With revPBE, we obtain for Ga [Cmce] (at 5 GPa) a near-Fermi-level density of states (DOS, window half-width ≈ 0.2 eV) of 0.176 states/eV per atom.